Simulation summary

## MgCdZn$_{2}$Se$_{4}$ in I-42m, #121, point defect Li$_{Cd}$, in the growth that favours it most
r2SCAN+rVV10 with HSE06 band edges results
remark: further charges may be stable
energy of formation for net charge +1 with the electron chemical potential at the VBM: 1.53 eV
energy of formation for net charge 0 with the electron chemical potential at the VBM: 0.96 eV
energy of formation for net charge -1 with the electron chemical potential at the VBM: 1.40 eV